Simulation summary

1. La(CN2)Cl in P2_1/m, No. 11: r²SCAN+rVV10 largest longitudinal-mode acousto-optic figure of merit 3.46 10⁻¹⁵ s³/kg, highest value of the Brillouin figure n⁷p²/(ρv) 301.2 10⁻⁹ m² s/kg, dn_avg/dP 6.28 10⁻³ per GPa, maximum stress-optic coefficient 7.50 per TPa
2. CaO: r²SCAN+rVV10 largest longitudinal-mode acousto-optic figure of merit 0.35 10⁻¹⁵ s³/kg, highest value of the Brillouin figure n⁷p²/(ρv) 44.0 10⁻⁹ m² s/kg, dn_avg/dP 1.08 10⁻³ per GPa, maximum stress-optic coefficient 3.17 per TPa